{"formula": "TiPtAl2", "sg": "P3m1, #156", "xc": "PET-MAD-S 1.6 (machine-learned potential)", "compression modulus [GPa]": 126}